First-principles data

Compound	Method	Tuned share of exact exchange at short range [%]	Spread of the Wannier function that it's tuned on [Å²]
wurtz-kesterite Ag2ZnSiS4	an optimally tuned hybrid (PBE-based)	30.4	2.06